| crystal | space group | system | functional | remark | result |
|---|---|---|---|---|---|
| B2NbRu5Sc2 | P4/mbm, #127 | - | r²SCAN | - | E_form -0.61 eV atom⁻¹ |
| NbPt2 | Immm, #71 | temp. 600 K | r²SCAN | metallic, and in good metals electrons carry most of the heat; by r2SCAN, their part is 59 W/(m K) at 300 K; the lattice part leaves out scattering by electrons, so may be too high | a-axis lattice thermal conductivity 5.8 W/(m K); b-axis lattice thermal conductivity 3.8 W/(m K); κ_L along c 3.2 W/(m K) |
| half-Heusler AsCoTi | - | - | r²SCAN | signs depend on the cell's orientation | piezoelectric matrix element d14 (strain-charge form) -6.5 pC/N |
| O6PtPuRa2 | Fm-3m, #225 | - | r2SCAN shifted to the HSE06 gap | - | direct-transition absorption onset at α = 10 × 10⁴ cm⁻¹ 3.08 eV; direct-transition absorption coefficient α(589 nm) 0.00 per μm; ideal solar cell efficiency for a 0.5 μm thick absorber with direct absorption only 7.0 % |
| Br8Hg2RbV | P-1, #2 | - | r2SCAN+rVV10 | - | valence-band separation E_v1 − E_v2 within the VBM spin channel 0.11 eV |
| Bi2InO6Y | P21/c, #14 | - | HSE | - | computed min. direct gap 4.05 eV; computed SOC-corrected band gap 3.61 eV; computed SOC-corrected minimum direct gap 3.65 eV |
| ZrN(100) grown on cubic ZnS(110) | - | - | r2SCAN+rVV10 | - | shortest distance across the interface 2.73 angstrom; interfacial dipole shift -1.88 eV |
| Ca2Ni3RhSb4 | P-4m2, #115 | - | r²SCAN | - | number of 3d electrons per nickel atom in filled states 9.0; occupied Ni 3d band center relative to the Fermi level -1.95 eV; number of 4d electrons per rhodium atom in filled states 8.6; occupied Rh 4d band center relative to the Fermi level -2.55 eV; number of 5s electrons per antimony atom in filled states 1.7; occupied Sb 5s band center relative to the Fermi level -10.03 eV |
| MnUF6·3H2O | C2/c | - | r2SCAN+U | - | computed min. direct gap 1.90 eV; computed SOC-corrected band gap 1.77 eV |
| C3TaW3Zr2 | P4/mmm, #123 | - | r²SCAN | - | mass per unit volume 12.81 g/cm³; cohesive energy of the solid 7.86 eV atom⁻¹; total density of states (TDOS) at E_F 0.548 per eV per atom |
| Ba2O5Sc2 | P4/mmm, #123 | - | HSE | - | computed lowest direct bandgap 2.947 eV |
| AlNiPd4 | Cmmm, #65 | - | r²SCAN | - | bulk elastic modulus 177 GPa |